* Ho5YN6 [C2/m, No. 12]: r²SCAN ⟨V_Bader⟩(Ho) 13.6 Å^3, ⟨V_Bader⟩(Y) 12.8 Å^3, ⟨V_Bader⟩(N) 15.3 Å^3
* NaBiS2 [R-3m]: r2SCAN shifted to the HSE06 gap ordinary index no at 589 nm (E ⊥ c) 3.32, refractive index along the c axis at 589 nm 3.00
* DyAgTe2 [P-421m, No. 113], free holes: r2SCAN + spin-orbit coupling (remark: The undoped crystal's own electrons and holes change the coefficient by 10 μV/K or more up to 10¹⁸ per cm³ at 900 K, and the second set's often at heavier doping and lower temperature too. Those values hang on the gap, and on giving electrons and holes the same relaxation time. r2SCAN usually makes a gap too narrow. In the DFT code and without spin-orbit coupling, HSE06 gives these bands a gap of 1.42 eV) maximum power factor divided by relaxation time at 300 K 6.1 ×10¹⁰ W/(m K² s), maximum power factor divided by relaxation time at 600 K 24 ×10¹⁰ W/(m K² s), maximum power factor divided by relaxation time at 900 K 48 ×10¹⁰ W/(m K² s)
* La2SiO5 (lanthanum monosilicate) [C2/c, No. 15], n-type conduction: HSE06 + spin-orbit coupling thermoelectric power (TEP) at 300 K with doping of 1e+18 per cubic centimetre -438 μV/K, thermoelectric power (TEP) at 300 K with doping of 1e+19 per cubic centimetre -244 μV/K, thermoelectric power (TEP) at 300 K with doping of 1e+20 per cubic centimetre -88 μV/K, thermoelectric power (TEP) at 300 K with doping of 1e+21 per cubic centimetre -42 μV/K
* Sr2Pd4CuGa3 [P-4m2]: r²SCAN spectral width of the hyperbolic regime 0.00 eV, mean interband ε″ (800–2500 nm) 36
* CaNiF6 [R-3, No. 148]: M06-2X computed band gap 8.37 eV
* pyrite-type platinum diphosphide: r²SCAN frequency of the most intense Raman mode 482 cm⁻¹, integrated intensity of the strongest Raman line as a percentage of the total 57, Raman efficiency (strongest line) 12000 ×10⁻⁹ per cm per sr, Raman scattering efficiency dS/dΩ summed over all modes 22000 ×10⁻⁹ per cm per sr, mean ε∞ 17.18
* Sr2MgGe2O7 [P-421m, No. 113], (001) facet: r²SCAN surface energy 1.05 J/m2
* BiInSeS2 [P21/m, No. 11]: r2SCAN+rVV10 EFG Vzz (Bi) 25.6 ×10²¹ V/m², EFG asymmetry (Bi) 0.59, magnitude of the Bi quadrupole coupling constant 261 MHz, maximum bismuth nuclear quadrupole resonance (NQR) frequency 42.2 MHz, EFG Vzz (In) -16.6 ×10²¹ V/m², EFG asymmetry (In) 0.06
* Sr0.2Ti0.2O0.6 glass, W_{Ti} center: HSE (remark: this method failed its lab check; a learned potential made the glass) σ of ε(+2/+1) − E_VBM over sites 0.24 eV, σ of ε(+1/0) − E_VBM over sites 0.12 eV, σ of ε(0/-1) − E_VBM over sites 0.23 eV
* Cu3GeO4 [I-42m, No. 121]: HSEsol largest local magnetic moment (spin contribution) 0.612 μB
* UFe2P2 [I4/mmm, No. 139]: r²SCAN EFG Vzz (Fe) 1.53 ×10²¹ V/m², EFG asymmetry (Fe) 0.00, EFG Vzz (P) 6.32 ×10²¹ V/m², EFG asymmetry (P) 0.00
* HfO2-Al2O3 glass (30.7 mol% Al2O3, balance HfO2): r2SCAN+rVV10 (remark: a learned potential made the glass) harmonic phonon specific heat at 500 K 0.442 kJ/(kg K), harmonic phonon specific heat at 600 K 0.460 kJ/(kg K)
* Pd9AgZn2 [P4/mmm, No. 123], Ag_{Pd}^0 center (site 2 of 4), 48-atom supercell: r²SCAN N(E) within ~0.4 eV of EF 0.795 states/eV per atom
* La2WO6 [P212121, No. 19]: r²SCAN first-neighbor distance r(W–O) 1.84 Å, first-neighbor distance r(La–O) 2.34 Å
* BaMgAl [I4/mmm, No. 139]: r²SCAN computed band gap 0.00 eV